Calculated properties

Cr2NiPd8 (C2/m); r²SCAN; distance to the convex hull: 37 meV atom⁻¹; cohesive energy of the solid: 4.12 eV/atom; DOS at the Fermi level: 0.87 per eV per atom; bare electronic specific heat coefficient γ: 22.7 mJ/(mol K²); calculated density: 10.57 g cm⁻³
monoclinic Sc$_{4}$CNSe$_{2}$ (P2/m); r²SCAN; distance to the convex hull: 45 meV atom⁻¹; cohesive energy of the solid: 5.86 eV/atom; DOS at the Fermi level: 0.29 per eV per atom; bare electronic specific heat coefficient γ: 5.52 mJ/(mol K²); calculated density: 4.77 g cm⁻³
amorphous Sn57Zn20Ga14Al9 oxide; r2SCAN+rVV10 (remark: a learned potential made the glass); phonon contribution to the entropy at room temperature: 2.36 k_B per atom; zero-point energy per atom: 69.3 meV atom⁻¹
monoclinic MnAu$_{6}$Ga$_{2}$ (C2/c); r²SCAN; distance to the convex hull: 68 meV atom⁻¹; cohesive energy of the solid: 3.41 eV/atom; DOS at the Fermi level: 0.30 per eV per atom; bare electronic specific heat coefficient γ: 6.39 mJ/(mol K²); calculated density: 14.46 g cm⁻³; formation enthalpy with spin-orbit coupling: -0.146 eV/atom
tetragonal LaScRhSi$_{2}$ (I$\bar{4}$m2); r²SCAN; distance to the convex hull: 72 meV atom⁻¹; cohesive energy of the solid: 5.50 eV/atom; DOS at the Fermi level: 0.52 per eV per atom; bare electronic specific heat coefficient γ: 6.20 mJ/(mol K²); calculated density: 5.81 g cm⁻³
CaRuGe2 (P21/m); r²SCAN; distance to the convex hull: 30 meV atom⁻¹; cohesive energy of the solid: 4.57 eV/atom; DOS at the Fermi level: 0.41 per eV per atom; bare electronic specific heat coefficient γ: 3.88 mJ/(mol K²); calculated density: 6.01 g cm⁻³
NiIn; r²SCAN; relative volume of formation: -7.49 %; formation enthalpy: -43.0 kJ/mol; ΔE vs. competing phases: -7.0 kJ/mol
cubic BiMg$_{2}$O$_{4}$ (Fd$\bar{3}$m); r²SCAN; S$_{vib}$(50 K): 9.8 J/(mol K); S$_{vib}$(100 K): 32.2 J/(mol K); S$_{vib}$(200 K): 87.5 J/(mol K); S$_{vib}$(298 K): 137.9 J/(mol K); S$_{vib}$(600 K): 245.7 J/(mol K); S$_{vib}$(1000 K): 331.8 J/(mol K)
rhombohedral AsP (R3m); r2SCAN+rVV10; distance to the convex hull: 71 meV atom⁻¹; cohesive energy of the solid: 3.23 eV/atom; DOS at the Fermi level: 0.07 per eV per atom; bare electronic specific heat coefficient γ: 0.34 mJ/(mol K²); calculated density: 4.61 g cm⁻³
La3CuAg (Cmcm); r²SCAN; distance to the convex hull: 41 meV atom⁻¹; cohesive energy of the solid: 3.85 eV/atom; DOS at the Fermi level: 0.89 per eV per atom; bare electronic specific heat coefficient γ: 10.50 mJ/(mol K²); calculated density: 6.81 g cm⁻³
SrCa2Se3 (P-3m1); r2SCAN+rVV10; C$_{V}$ at 50 K: 49.8 J/(mol K); C$_{V}$ at 100 K: 105.6 J/(mol K); C$_{V}$ at 200 K: 136.2 J/(mol K); C$_{V}$ at 298 K: 143.4 J/(mol K); C$_{V}$ at 600 K: 148.2 J/(mol K); C$_{V}$ at 1000 K: 148.8 J/(mol K)
cubic Y$_{11}$Mn$_{12}$C$_{18}$ (I$\bar{4}$3m); r²SCAN; distance to the convex hull: 0.0 meV atom⁻¹; cohesive energy of the solid: 5.76 eV/atom; DOS at the Fermi level: 0.22 per eV per atom; bare electronic specific heat coefficient γ: 20.9 mJ/(mol K²); calculated density: 5.75 g cm⁻³
Ni2CoAl (F-43m); r²SCAN; distance to the convex hull: 111 meV atom⁻¹; cohesive energy of the solid: 4.68 eV/atom; DOS at the Fermi level: 0.88 per eV per atom; bare electronic specific heat coefficient γ: 8.28 mJ/(mol K²); calculated density: 7.49 g cm⁻³
monoclinic NaPrP$_{2}$S$_{6}$ (P2$_{1}$/c); self-consistent phonons (a learned potential corrected by r2SCAN, on DFT's structure as the potential relaxed it when warm); onset temperature of phonon stability (SCPH, ML potential corrected to r²SCAN): 0.0 K; anharmonicity measure σ^A at room temperature without zero-point motion (SCPH, r2SCAN-corrected potential): 0.19; static frequency of the softest cell-doubling mode at room temperature (SCPH, r2SCAN-corrected potential): 17 1/cm; static ω(Γ) of the lowest optical branch at room temperature (SCPH, ML potential corrected to r2SCAN): 49 1/cm; static ω$_{min}$ in the supercell (SCPH, r2SCAN-corrected ML potential, T = 300 K): 17 1/cm; SCPH vibrational entropy S$_{vib}$ at room temperature (r2SCAN-corrected potential): 287 J/(mol K)
TaV2Mo8 (C2/m); r²SCAN; distance to the convex hull: 27 meV atom⁻¹; cohesive energy of the solid: 5.77 eV/atom; DOS at the Fermi level: 0.50 per eV per atom; bare electronic specific heat coefficient γ: 13.1 mJ/(mol K²); calculated density: 10.31 g cm⁻³; formation enthalpy with spin-orbit coupling: -0.101 eV/atom
a-Ge$_{31}$Se$_{34}$Si$_{35}$; r2SCAN+rVV10 (remark: a learned potential made the glass); phonon contribution to the entropy at room temperature: 3.81 k_B per atom; zero-point energy per atom: 39.9 meV atom⁻¹
NaCuZr2F11 (P-1); r²SCAN; C$_{V}$ at 50 K: 76 J/(mol K); C$_{V}$ at 100 K: 166 J/(mol K); C$_{V}$ at 200 K: 270 J/(mol K); C$_{V}$ at 298 K: 315 J/(mol K); C$_{V}$ at 600 K: 357 J/(mol K); C$_{V}$ at 1000 K: 368 J/(mol K)
tetragonal CaPdF$_{4}$ (I4/mcm); r²SCAN; C$_{V}$ at 50 K: 21.6 J/(mol K); C$_{V}$ at 100 K: 62.4 J/(mol K); C$_{V}$ at 200 K: 109.2 J/(mol K); C$_{V}$ at 298 K: 127.8 J/(mol K); C$_{V}$ at 600 K: 143.4 J/(mol K); C$_{V}$ at 1000 K: 147.6 J/(mol K)
tetragonal ordered CoGa$_{0.5}$Al$_{0.5}$ (P4/mmm); r²SCAN; distance to the convex hull: 0.0 meV atom⁻¹; cohesive energy of the solid: 4.34 eV/atom; DOS at the Fermi level: 0.29 per eV per atom; bare electronic specific heat coefficient γ: 1.34 mJ/(mol K²); calculated density: 7.75 g cm⁻³
Ta3ZrTi2N6 (P4/mmm); PBEsol+DMFT; electronic specific heat coefficient C$_{el}$/T: 12.70 mJ/(mol K²)
ZrSn2O6 (Cmmm); r2SCAN, harmonic; edge wavenumber ratio ν$_{high}$/ν$_{low}$ for the first gap in the r2SCAN lattice vibration spectrum (1 in the absence of a gap): 1; zero-point energy (ZPE) calculated with r2SCAN: 69.3 meV atom⁻¹; S$_{vib}$(298 K, r2SCAN): 162.0 J/(mol K)
cubic Mg$_{3}$Mn$_{2}$Ga (Fd$\bar{3}$m); r²SCAN; distance to the convex hull: 0.0 meV atom⁻¹; cohesive energy of the solid: 2.53 eV/atom; DOS at the Fermi level: 0.38 per eV per atom; bare electronic specific heat coefficient γ: 5.40 mJ/(mol K²); calculated density: 3.78 g cm⁻³
Hf6MnFe5 (Immm); r²SCAN; distance to the convex hull: 74 meV atom⁻¹; cohesive energy of the solid: 5.50 eV/atom; DOS at the Fermi level: 0.22 per eV per atom; bare electronic specific heat coefficient γ: 6.1 mJ/(mol K²); calculated density: 12.75 g cm⁻³; formation enthalpy with spin-orbit coupling: -0.124 eV/atom
tetragonal TiNb$_{3}$ (P4/mmm); PET-OMAD-S (machine-learned potential); frequency of the lowest Γ-point optical mode (negative values denote imaginary frequencies): 109.6 1/cm; mean linear thermal expansivity at room temperature: 9.135 ×10⁻⁶ K⁻¹; mean Gruneisen parameter ⟨γ⟩ (300 K): 1.565; C$_{p}$(300 K): 97.28 J/(mol K); absolute entropy at 298.15 K: 151.52 J/(mol K)
trigonal CoPt$_{2}$O$_{6}$ (P$\bar{3}$1m); r2SCAN+U; distance to the convex hull: 99 meV atom⁻¹; DOS at the Fermi level: 0.19 per eV per atom; bare electronic specific heat coefficient γ: 3.96 mJ/(mol K²); calculated density: 9.38 g cm⁻³; formation enthalpy with spin-orbit coupling: -0.746 eV/atom
tetragonal LaRh$_{2}$B$_{2}$C (I4/mmm); PBEsol+DMFT; electronic specific heat coefficient C$_{el}$/T: 4.686 mJ/(mol K²)
infinite-layer nickelate GdNiO$_{2}$, external pressure of 8 GPa; PBEsol+DMFT; electronic specific heat coefficient C$_{el}$/T: 19.080 mJ/(mol K²)
tetragonal MgFe$_{3}$Cu$_{2}$Al$_{4}$ (P4/mmm), double counting: fixed, bands: pbesol, kelvin: 600; PBEsol+DMFT at 600 K with a fixed double counting; spectral weight on magnetic ions normalised to the total at the poorer edge of the DMFT energy gap, assigned 0 if there is no gap or a broad band sets it: 0.00 %; electronic heat capacity coefficient by DMFT: 38 mJ/(mol K²)
La5Ir2Sn2 (Cmce); r²SCAN; distance to the convex hull: 107 meV atom⁻¹; cohesive energy of the solid: 5.25 eV/atom; DOS at the Fermi level: 0.76 per eV per atom; bare electronic specific heat coefficient γ: 16.11 mJ/(mol K²); calculated density: 8.15 g cm⁻³; formation enthalpy with spin-orbit coupling: -0.748 eV/atom
tetragonal V$_{2}$Ir$_{3}$Zn (P4/mmm); PBEsol+DMFT; electronic specific heat coefficient C$_{el}$/T: 16.440 mJ/(mol K²)
Cu10Sn3 with Fe on 6 of 20 Cu sites and In on 1 of 6 Sn sites; r²SCAN (remark: it fails the test of stability); relative volume of formation: -8.03 %; formation enthalpy: 0.0656 eV/atom; ΔE vs. competing phases: 0.0904 eV/atom
La3ZnIn (Cmcm); r²SCAN; distance to the convex hull: 49 meV atom⁻¹; cohesive energy of the solid: 3.51 eV/atom; DOS at the Fermi level: 0.78 per eV per atom; bare electronic specific heat coefficient γ: 9.20 mJ/(mol K²); calculated density: 6.40 g cm⁻³